Simulation summary

Nd2SiO4Se [Pbcm, orthorhombic]
functional: r²SCAN
remark: 4f levels left out
energy above the convex hull: 0.0 meV atom⁻¹
crystal density: 6.18 g/cm³
expt.: density = 6.246 g/cm³ (orthorhombic, 111 K, X-ray density)

CuHg2GaTe2S2 [P1, triclinic]
functional: LDA
remark: doubtful: it includes the strain energy of another functional's geometry
formation enthalpy: -0.31 eV atom⁻¹

Ca2C2At [C2/c, monoclinic]
functional: SG4
remark: doubtful: it includes the strain energy of another functional's geometry
formation enthalpy: -0.44 eV atom⁻¹

Al2GeO5 [Cmcm, orthorhombic]
functional: r²SCAN
net magnetic moment μ: 0.00 μB per atom

strontium tellurite [C2, monoclinic]
functional: r²SCAN
shear modulus μ: 19.0 GPa
Young modulus: 48.7 GPa
Poisson's ratio: 0.28
crystal density: 4.84 g/cm³
bulk modulus: 36.2 GPa
A^U: 0.43
expt.: SrTeO3 (phase not stated): density = 4.82 g/cm³

La8PdSn2 [C2/m, monoclinic]
functional: PBEsol
remark: without LO-TO splitting
ω_max(Γ): 136 1/cm

HfV2O6 [P42/mnm, tetragonal]
functional: r2SCAN+U
volume per atom: 10.7 Å³ per atom

Cs2LaPuSe4 [P2/m]
functional: r2SCAN+rVV10
electric field gradient Vzz at La: 5.11 ×10²¹ V/m²
electric field gradient asymmetry η at the lanthanum nucleus: 0.16
modulus of the lanthanum nuclear quadrupole coupling e²Qq/h: 25.5 MHz
highest La NQR frequency: 5.44 MHz